Computed values

| compound | space group | case | method | result |
|---|---|---|---|---|
| GdIrIn | P-62m, #189 | Mössbauer hyperfine parameters of 155Gd | r2SCAN | isomer shift δ at the Gd site referred to a source embedded in SmPd3 0.28 mm/s |
| GdPdAl | Pnma | 155Gd Mössbauer spectrum | r2SCAN | isomer shift δ at the Gd site referred to a source embedded in SmPd3 0.26 mm/s; Gd quadrupole coupling constant 4.74 mm/s; electric field gradient Vzz at Gd 10.8 ×10²¹ V/m²; (Vxx − Vyy)/Vzz at the Gd site 0.03 |